We ran HSE06 hybrid DFT on a nearest-neighbor O_N–Nᵢ pair in AlN (remark: the host may rearrange around O_N–N_i(+1)) and found that its total magnetization for charge state q = +1 is 1 μB. We ran r²SCAN+U on RbNiCrF6 (Imma) and found that its shear modulus is 34 GPa and its Young's modulus E is 85 GPa. We ran PET-OMAD-S (machine-learned potential) on ordered AlP₀.₅As₀.₅ (P3m1) (under biaxial strain of +1.2% in the (0001) plane) and found that its lowest optical phonon frequency at Γ (imaginary shown as negative) is 79.18 cm-1, its directionally averaged lattice thermal conductivity κ_L at 300 K is 41.60 W/(m·K), its phonon thermal conductivity κ_ph in the plane normal to c at 300 K is 46.25 W/(m·K), its κ_L,c(300 K) is 32.31 W/(m·K) and its directionally averaged lattice thermal conductivity at 300 K without isotope scattering is 41.60 W/(m·K). We ran HSE06 + SOC on the GaAs₁₋ₓSbₓ (x = 0.75)–In₀.₃₁₂₅Al₀.₁₂₅Ga₀.₅₆₂₅As₀.₅Sb₀.₅ heterointerface, coherently strained to (001)-oriented GaSb and found that its conduction-band offset (In₀.₃₁₂₅Al₀.₁₂₅Ga₀.₅₆₂₅As₀.₅Sb₀.₅ minus GaAs₀.₂₅Sb₀.₇₅) is -0.0755 eV, its valence-band offset (GaAs₀.₂₅Sb₀.₇₅ minus In₀.₃₁₂₅Al₀.₁₂₅Ga₀.₅₆₂₅As₀.₅Sb₀.₅) is 0.181 eV, its calculated bandgap of GaAs₀.₂₅Sb₀.₇₅ is 0.325 eV and its calculated bandgap of In₀.₃₁₂₅Al₀.₁₂₅Ga₀.₅₆₂₅As₀.₅Sb₀.₅ is 0.431 eV. We ran M06-SX on ordered Mg₀.₂₅Zn₀.₇₅Se₀.₂₅Te₀.₇₅ (P3m1) (same cell size and shape as MgCd₃SeTe₃) and found that its calculated direct gap E_g,dir is 1.260 eV and its hole eff. mass (directional harmonic avg.) is 0.281 m₀. When Ti2Ni3Cu3 (R32) is calculated with r2SCAN meta-GGA, the first-neighbor distance r(Ni–Cu) is 2.34 angstrom and the first-neighbor distance r(Ti–Ni) is 2.52 angstrom. We ran r2SCAN meta-GGA on ordered Hf₂Zr₀.₅Ti₀.₅N₂O₃ (Cm) and found that its 50th-percentile optical transition energy is 7.243 eV. When Ce2Te4O11 (C2/c) is calculated with r²SCAN+U, the average Bader volume per Ce atom is 17.0 Å³, the average Bader volume per Te atom is 18.4 Å³ and the average Bader volume per O atom is 14.6 Å³. When Cs3Na2UCl9 (P-3m1) is calculated with r²SCAN+U shifted to the HSE06 gap, the refractive index perpendicular to the c axis at 589 nm is 1.66 and the RI at 589 nm (along c) is 1.67. When Te_Sb in CoSbS₃ (Pnma) is calculated with HSE06 hybrid DFT (remark: further charges may be stable), the (+1/-1) level relative to the valence band maximum is 0.68 eV and the (+1/-1) level's depth below the conduction band minimum is 0.38 eV. We ran SCAN on HgB₂C₈N₈ (P3̄m1) (under biaxial strain of -3% in the (0001) plane) and found that its calculated direct gap E_g,dir is 4.961 eV. When Ga₄Se₃S₂ (C2/m) is calculated with LAK, the electronic density of states near the Fermi level (within about 0.2 eV) is 0.184 states/eV per atom.